[DFT-r2SCAN] tetragonal Cu2ScSi2 (I4/mmm, No. 139): unit cell volume = 144.9 Å³, number of atoms in the cell = 10, volume per atom = 14.49 Å³
[DFT-r2SCAN] YFe6Ga6 (Immm): unit cell volume (26 atoms) = 369.7 Å³
[CHGNet 0.3.0 (machine-learned potential)] tetragonal ZnPr2O4 (I4/mmm, No. 139): unit-cell volume (14 atoms) = 204.3 Å³, volume per atom = 14.59 Å³
[MACE-MPA-0 (machine-learned potential)] hexagonal GaPtHf (P6_3/mmc, No. 194): cell volume (Z = 2) = 102.8 Å³
[HSE06+D3] orthorhombic Hg2AsBr (Pmma, No. 51): cell volume = 479.2 Å³, number of formula units Z = 4, volume per atom = 29.95 Å³
[DFT-PBE] Sc2NiGe (Amm2): unit cell volume (8 atoms) = 144.2 Å³
[HSEsol] Zn4Te3S (Pmn21): cell volume V (16 atoms) = 408.8 Å³, volume per atom = 25.55 Å³
[DFT-r2SCAN] orthorhombic Na2Si3O7 (Cmc2_1, No. 36): volume of the unit cell = 660.5 Å³, number of atoms in the cell = 48
[PET-MAD-S 1.6+D3(BJ) (machine-learned potential)] CsCdInCl6 (P312): conventional cell volume (9 atoms) = 296.2 Å³
[PET-OMat-S+D3(BJ) (machine-learned potential)] monoclinic MgCa5Te5S (Cm, No. 8): unit cell volume (Z = 2) = 690.2 Å³
[MS-B86bl] rhombohedral In4NAs2P (R3m, No. 160): volume of the conventional unit cell (hexagonal axes, 24 atoms) = 596.7 Å³
[r2SCAN+SOC] rhombohedral RhV2C (R-3m, No. 166): unit cell volume (hexagonal axes) = 136.6 Å³, number of atoms in the cell = 12
[DFT-PBEsol] monoclinic CoRuSi2 (P2_1, No. 4): volume of the conventional unit cell = 94.98 Å³, number of formula units Z = 2, volume per atom = 11.87 Å³
[PW91] orthorhombic BaSi6 (Cmcm, No. 63): unit-cell volume (28 atoms) = 572.7 Å³, volume per atom = 20.45 Å³
[DFT-r2SCAN] rhombohedral ZnAg2Ba (R3m, No. 160): conventional cell volume (hexagonal axes) = 317.8 Å³, number of atoms in the cell = 12
[DFT-r2SCAN] Ba3CaGa4 (C2/m): cell volume V = 587.2 Å³, number of formula units Z = 2
[SevenNet-l3i5 (machine-learned potential)] hexagonal Sn2Mn3Ti3 (P-6m2, No. 187): volume of the conventional unit cell = 128.5 Å³, number of atoms in the cell = 8
[DFT (LDA)] CGe8Si3 (P3m1): conventional cell volume (12 atoms) = 236.6 Å³
[vdW-DF-cx] CrBC (R-3m): unit-cell volume (hexagonal axes, Z = 6) = 137.7 Å³
[PET-MAD-S 1.6 (machine-learned potential)] monoclinic Sn2Si3 (Cm, No. 8): unit cell volume = 512.2 Å³, number of formula units Z = 4, volume per atom = 25.61 Å³
[DFT-r2SCAN] cubic Au3Mn (Pm-3m, No. 221): conventional cell volume = 68.52 Å³, number of atoms in the cell = 4
[DFT-r2SCAN] CaH(BH4) (Pmn21): unit cell volume (Z = 2) = 121.7 Å³, volume per atom = 8.690 Å³
[DFT-r2SCAN] tetragonal K2IClF2 (I4mm, No. 107): conventional cell volume (12 atoms) = 302.7 Å³
[r2SCAN+rVV10] orthorhombic K2TeSe2 (Cmc2_1, No. 36): unit cell volume = 626.0 Å³, number of atoms in the cell = 20
[DFT-r2SCAN] Cs2Y2(SeO5)(SeO4)2 (C2/c): cell volume = 1467 Å³, number of atoms in the cell = 80
[r2SCAN+rVV10] orthorhombic SnCu2Te2Se (Imm2, No. 44): conventional cell volume (12 atoms) = 317.0 Å³
[r2SCAN+rVV10] tetragonal AgZr4Hf (P4/mmm, No. 123): volume of the conventional unit cell = 130.8 Å³, number of formula units Z = 1
[r2SCAN+rVV10] rhombohedral RbCs2Te2 (R-3m, No. 166): unit cell volume (hexagonal axes, Z = 6) = 1445 Å³
[DFT-PBE] orthorhombic Hf3GeO8 (Pmmm, No. 47): conventional cell volume = 144.6 Å³, number of formula units Z = 1, volume per atom = 12.05 Å³
[DFT-PBEsol] rhombohedral In7PN4Sb2 (R3m, No. 160): unit cell volume (hexagonal axes) = 872.8 Å³, number of atoms in the cell = 42
[SevenNet-0 (machine-learned potential)] Sc2In3GaN6 (P4mm): unit cell volume (12 atoms) = 145.0 Å³
[DFT-PBEsol] SrCa2PdAl3Ge2 (Amm2): volume of the conventional unit cell (Z = 2) = 373.8 Å³